Computed values

monoclinic wolframite-type CuWO4 (space group P2/c) by GW (G0W0@r2SCAN) => Z(VBM) 0.66, CBM quasiparticle weight Z 0.65
P63mc CdS(10-10) on Pnma TcP3(100) by r2SCAN+rVV10 with HSE06 band edges => valence band offset E_v(CdS) − E_v(TcP3) -1.31 eV, conduction band offset E_c(CdS) − E_c(TcP3) -0.07 eV